First-principles data

r²SCAN gives MnFe₁₄Co [No. 65] an energy above the convex hull of 41 meV/atom, a cohesive energy Ec of 4.58 eV atom⁻¹, a DOS at EF of 0.60 per eV per atom, a Sommerfeld parameter γ from the bare DOS at EF of 22.6 mJ/(mol K²) and a density of 7.83 g cm⁻³.
r²SCAN gives Mg₅PtAg₄ [No. 123] an energy above the convex hull of 12 meV/atom, a cohesive energy Ec of 2.92 eV atom⁻¹, a DOS at EF of 0.30 per eV per atom, a Sommerfeld parameter γ from the bare DOS at EF of 7.0 mJ/(mol K²), a density of 7.09 g cm⁻³ and a formation enthalpy with spin-orbit coupling of -0.340 eV atom⁻¹.
r²SCAN gives MoCrCo₂ [No. 225] an energy above the convex hull of 117 meV/atom, a cohesive energy Ec of 4.53 eV atom⁻¹, a DOS at EF of 0.70 per eV per atom, a Sommerfeld parameter γ from the bare DOS at EF of 6.64 mJ/(mol K²) and a density of 8.74 g cm⁻³.
r²SCAN gives LaRhGa₁₁ [No. 12] an energy above the convex hull of 134 meV/atom, a cohesive energy Ec of 3.37 eV atom⁻¹, a DOS at EF of 0.35 per eV per atom, a Sommerfeld parameter γ from the bare DOS at EF of 10.8 mJ/(mol K²) and a density of 7.13 g cm⁻³.
r²SCAN predicts that Ca₂MgAu₃Zn₄ [No. 115] has an energy above the convex hull of 52 meV/atom, a cohesive energy Ec of 2.70 eV atom⁻¹, a DOS at EF of 0.42 per eV per atom, a Sommerfeld parameter γ from the bare DOS at EF of 9.9 mJ/(mol K²), a density of 7.96 g cm⁻³ and a formation enthalpy with spin-orbit coupling of -0.505 eV atom⁻¹.
r²SCAN predicts that Sc₃HfCo₈ [No. 160] has an energy above the convex hull of 9 meV/atom, a cohesive energy Ec of 4.96 eV atom⁻¹, a DOS at EF of 0.96 per eV per atom, a Sommerfeld parameter γ from the bare DOS at EF of 27.2 mJ/(mol K²), a density of 7.98 g cm⁻³ and a formation enthalpy with spin-orbit coupling of -0.274 eV atom⁻¹.
r²SCAN predicts that Nb₄NiAs [No. 124] has an energy above the convex hull of 82 meV/atom, a cohesive energy Ec of 5.87 eV atom⁻¹, a DOS at EF of 0.75 per eV per atom, a Sommerfeld parameter γ from the bare DOS at EF of 10.62 mJ/(mol K²) and a density of 8.57 g cm⁻³.
r²SCAN predicts that Ti₂Ni₂Ir₂ZnAl [No. 115] has an energy above the convex hull of 11 meV/atom, a cohesive energy Ec of 5.48 eV atom⁻¹, a DOS at EF of 0.49 per eV per atom, a Sommerfeld parameter γ from the bare DOS at EF of 9.20 mJ/(mol K²), a density of 10.7 g cm⁻³ and a formation enthalpy with spin-orbit coupling of -0.726 eV atom⁻¹.
r²SCAN predicts that Ir₂AuBe₃ [No. 123] has an energy above the convex hull of 0.0 meV/atom, a cohesive energy Ec of 5.36 eV atom⁻¹, a DOS at EF of 0.17 per eV per atom, a Sommerfeld parameter γ from the bare DOS at EF of 2.46 mJ/(mol K²), a density of 14.69 g cm⁻³ and a formation enthalpy with spin-orbit coupling of -0.511 eV atom⁻¹.
r²SCAN gives La₅Ir₃Al₂ [No. 199] an energy above the convex hull of 0.0 meV/atom, a cohesive energy Ec of 5.59 eV atom⁻¹, a DOS at EF of 1.01 per eV per atom, a Sommerfeld parameter γ from the bare DOS at EF of 23.9 mJ/(mol K²), a density of 8.74 g cm⁻³ and a formation enthalpy with spin-orbit coupling of -0.758 eV atom⁻¹.
r²SCAN predicts that Sr₃PdAl₃Si₂ [No. 189] has an energy above the convex hull of 116 meV/atom, a cohesive energy Ec of 3.75 eV atom⁻¹, a DOS at EF of 0.40 per eV per atom, a Sommerfeld parameter γ from the bare DOS at EF of 8.46 mJ/(mol K²) and a density of 4.13 g cm⁻³.
r²SCAN predicts that ScNiAl3 [P21/m] has an energy above the convex hull of 49 meV/atom, a cohesive energy Ec of 4.45 eV atom⁻¹, a DOS at EF of 0.41 per eV per atom, a Sommerfeld parameter γ from the bare DOS at EF of 4.85 mJ/(mol K²) and a density of 3.80 g cm⁻³.
r²SCAN predicts that Zr₂NbIr₉ [No. 123] has an energy above the convex hull of 0.0 meV/atom, a cohesive energy Ec of 7.60 eV atom⁻¹, a DOS at EF of 0.50 per eV per atom, a Sommerfeld parameter γ from the bare DOS at EF of 14.0 mJ/(mol K²), a density of 18.2 g cm⁻³ and a formation enthalpy with spin-orbit coupling of -0.760 eV atom⁻¹.
r2SCAN+rVV10 predicts that As₈Te₉ [No. 166] has an energy above the convex hull of 31 meV/atom, a cohesive energy Ec of 2.74 eV atom⁻¹, a DOS at EF of 0.03 per eV per atom, a Sommerfeld parameter γ from the bare DOS at EF of 1.2 mJ/(mol K²), a density of 6.28 g cm⁻³ and a formation enthalpy with spin-orbit coupling of 0.028 eV atom⁻¹.
r²SCAN predicts that CrMn₄Co₁₀Ge₅ [No. 166] has an energy above the convex hull of 0.0 meV/atom, a cohesive energy Ec of 4.39 eV atom⁻¹, a DOS at EF of 0.30 per eV per atom, a Sommerfeld parameter γ from the bare DOS at EF of 14.2 mJ/(mol K²) and a density of 8.85 g cm⁻³.
As measured, BiIrTe (mayingite, Pa-3) has a density of 12.77 g/cm³ (from X-ray cell). r2SCAN+rVV10 predicts that BiIrTe [No. 14] has an energy above the convex hull of 18 meV/atom, a cohesive energy Ec of 4.49 eV atom⁻¹, a DOS at EF of 0.13 per eV per atom, a Sommerfeld parameter γ from the bare DOS at EF of 0.93 mJ/(mol K²), a density of 12.05 g cm⁻³ and a formation enthalpy with spin-orbit coupling of -0.234 eV atom⁻¹.